First-principles data

r2SCAN predicts that TaNbMn₂ intermetallic in P4/mmm, No. 123 has a principal component of the electric field gradient at the tantalum site of -1.80 ×10²¹ V/m², a (Vxx − Vyy)/Vzz at the Ta site of 0.00, a Ta NQCC (absolute value) of 138 MHz, a maximum tantalum nuclear quadrupole resonance (NQR) frequency of 29.6 MHz, a principal component of the electric field gradient at the niobium site of 0.73 ×10²¹ V/m² and a (Vxx − Vyy)/Vzz at the Nb site of 0.00.